First-principles data

Compound, Space group, System, Method, Orientationally averaged effective hole mass (harmonic average) [m₀]
BaMg2Sb2, No. 164, P = 3 GPa, AM05, 0.230
ScInGaN3, No. 156, -, GGA-PBEsol, 0.672